First-principles data

compound	symmetry	case	functional	remark	result
NbTeSe	P3m1, No. 156	-	r2SCAN+rVV10	-	Fermi-level DOS including spin-orbit effects 0.71 per eV per atom
orthorhombic InI(010)/rhombohedral ScAlCO(01-12)	-	-	r2SCAN+rVV10 with HSE06 band edges	-	valence band offset (InI relative to ScAlCO) -1.15 eV; conduction band offset (InI relative to ScAlCO) -0.90 eV
Au3Cu intermetallic	I4/mmm, No. 139	+2.4% biaxial strain in the (100) plane	r²SCAN	-	min. optical phonon freq. at Γ (imag. as negative) 69.32 cm^-1
calcium nickel gallium silicide (CaNiGaSi)	R3m, No. 160	-	r²SCAN	-	interband contribution to ε2 at 0.5 eV 37; interband contribution to ε2 at 0.75 eV 19; interband contribution to ε2 at 1 eV 16; interband contribution to ε2 at 1.25 eV 13; interband contribution to ε2 at 1.5 eV 9.9; interband contribution to ε2 at 2 eV 10
HfB2O5	P21/c, No. 14	temperature: 300	r²SCAN	-	r2SCAN Boltzmann-transport lattice thermal conductivity κl along the best-conducting direction at 300 K 15.85 W/m-K; isotopically pure average lattice thermal conductivity at 300 K (r2SCAN, BTE) 13.31 W/m-K; four-phonon (4ph) share of scattering among the phonons responsible for heat transport at 300 K from the Peierls–Boltzmann equation in r2SCAN 2.0 %; mean free path above which phonons carry half of the heat at 300 K (Boltzmann transport, r²SCAN) 132.4 nm; lattice thermal conductivity along the a axis at 300 K from the Boltzmann transport equation with r2SCAN 14.06 W/m-K; r2SCAN lattice thermal conductivity κL in the b direction at 300 K from the phonon Boltzmann equation 11.86 W/m-K
RaSrCaFeS6	F-43m, No. 216	spins alternating (111) planes	HSE03	-	largest local magnetic moment (spin contribution) 3.005 μB
copper magnesium gallium sulfide (CuMg2GaS4)	I-42m, No. 121	(110) face, outermost layer Mg2S2, subsurface CuGaS2, from the bulk band edges	HSE	-	surface EA 3.20 eV
BaDyCuTe3	Cmcm	at 600 K	r2SCAN+rVV10	-	κ_lat 0.81 W/m-K; isotopically pure κph 0.81 W/m-K; κ_lat (grain size 100 nm) 0.71 W/m-K; lattice component of thermal diffusivity 0.60 mm²/s; CV per unit volume 1.34 MJ/(m³ K); Cv-weighted anharmonic phonon linewidth as % of frequency 6.3
zinc manganese indium oxide (ZnMnIn2O6)	R3, No. 146	-	r2SCAN+U	-	E_hull 50 meV/atom; crystallographic density Dx 6.67 g/cm^3
cesium sodium iodide (CsNa2I3)	Immm, No. 71	-	r2SCAN+SOC	-	spin splitting of the valence band 0.00 meV; linear spin-splitting coefficient for holes 0.00 eV Å; conduction-band spin splitting 0.00 meV; k-linear conduction-band spin-splitting coefficient 0.00 eV Å
SiGe4	R-3m, No. 166	at 1.5 GPa	Tersoff (force field)	-	volume per atom 21.7 Å^3/atom
KNbO(P2O7)	P21/c, No. 14	-	r2SCAN+SOC	-	spin splitting of the valence band 0.00 meV; linear spin-splitting coefficient for holes 0.00 eV Å; conduction-band spin splitting 0.00 meV; k-linear conduction-band spin-splitting coefficient 0.00 eV Å
CsHO	Cmc21, No. 36	-	GGA-PBEsol	doubtful: it relaxed to a cell whose proportions differ from the given one's by over 8%	volume per atom 17.5 Å^3/atom
Fe5Co3 intermetallic	C2/m, No. 12	-	r²SCAN	-	g(EF) 0.35 per eV per atom
MoTiSiGe3	C2, No. 5	-1.5% biaxial strain in the (010) plane	PET-MAD-S 1.6 (machine-learned potential)	-	min. optical phonon freq. at Γ (imag. as negative) 125.5 cm^-1
MgAl2GeN4	I-42m	-	HSE	-	calculated minimum direct energy gap 4.73 eV; crystallographic density Dx 3.90 g/cm^3; formation energy ΔEcp relative to the most competing phases 41 meV/atom
C6H5IN2	P-1, No. 2	-	rVV10	-	calculated band gap 1.10 eV
GaBN2	P-4m2, No. 115	-	GGA-PBEsol	-	min. optical phonon freq. at Γ (imag. as negative) 337.1 cm^-1; orientationally averaged electronic relative permittivity εr,∞ 5.459; directionally averaged long-wavelength refractive index 2.336; linear birefringence (e-ray index minus o-ray index) 0.071
silver zinc lead telluride (Ag2ZnPbTe4)	I-42m, No. 121	at 3 GPa	r²SCAN	without LO-TO splitting	maximum zone-center phonon frequency (no LO-TO splitting) 200 cm^-1
Sr2ZnInO5	Cmc21	-	r2SCAN shifted to the HSE06 gap	-	calculated absorption onset energy minus bandgap 0.01 eV; energy at which direct absorption first reaches 10 per micrometre 1.91 eV; linear absorption coefficient (direct transitions, 589 nm) 14 per μm; η_max of an ideal 0.5 μm thick solar cell (direct transitions only) 28.6 %
scandium gold zinc germanide (Sc3Au2Zn2Ge2)	Cm, No. 8	-	r²SCAN	-	Ge-site bond distance averaged over the first neighbor shell 2.891 angstrom
cubic Y2O3	Ia-3	Al on Y's site next to interstitial O	HSE	shallow levels aren't counted	highest stable charge state q_max 2 e; most negative stable charge state -2 e
Sr2Al3Sn intermetallic	R-3m, No. 166	-	MACE-MPA-0 (machine-learned potential)	-	min. optical phonon freq. at Γ (imag. as negative) 73.02 cm^-1
Ca3Sc2(SeO3)6	R-3c	at 300 K	r²SCAN	-	κ_lat 1.6 W/m-K; isotopically pure κph 1.6 W/m-K; κ_lat (grain size 100 nm) 1.3 W/m-K; lattice component of thermal diffusivity 0.75 mm²/s; CV per unit volume 2.14 MJ/(m³ K); Cv-weighted anharmonic phonon linewidth as % of frequency 2.7
NdCdGa intermetallic	P-62m, No. 189	n-type carriers	HSE	-	thermopower at 300 K for a doping level of 1e+18 cm⁻³ -13 μV/K; thermopower at 300 K for a doping level of 1e+19 cm⁻³ -13 μV/K; thermopower at 300 K for a doping level of 1e+20 cm⁻³ -12 μV/K; thermopower at 300 K for a doping level of 1e+21 cm⁻³ -14 μV/K
Ga5SbAs4	I-4m2, No. 119	-	GGA-PBEsol	-	min. optical phonon freq. at Γ (imag. as negative) 48.21 cm^-1
platinum indium silicide (PtInSi)	P4/nmm, No. 129	-	r²SCAN	-	spectral extent of optical hyperbolicity 0.00 eV; mean ε2 over 800–2500 nm (interband only, no Drude term) 24
SrCu4Zn2	P21/c	(100) surface	r²SCAN	-	workfunction 3.18 eV
NH4Cu(HSeO3)2Cl	Pnma, No. 62	-	r2SCAN+U	-	absolute value of eQV_zz/h at the copper nucleus 72.0 MHz; highest Cu NQR frequency 36.0 MHz; electric field gradient Vzz at Se -38.3 ×10²¹ V/m²; ηQ(Se) 0.24; electric field gradient Vzz at Cl -2.80 ×10²¹ V/m²; ηQ(Cl) 0.75
gallium aluminum antimonide (GaAlSb2)	C222, No. 21	neutral Sb monovacancy (site 2 of 2), 24-atom cell, from the pure elements	HSE	doubtful: it includes the strain energy of another functional's geometry	formation enthalpy 3.62 eV
Ca2CuAg3 intermetallic	Fmmm, No. 69	-	r²SCAN	-	unscreened intraband plasma energy 5.67 eV; lowest unscreened intraband plasma energy over electric-field directions 4.87 eV; lowest plasmon excitation energy 8.47 eV; −ε1/ε2 at 633 nm 0.81; αs (opaque sample) 30 %; light transmittance τv of a 10 nm layer 37 %
CsRbLi4Cl6	C2/m	-	HSE	-	volume per atom 24.1 Å^3/atom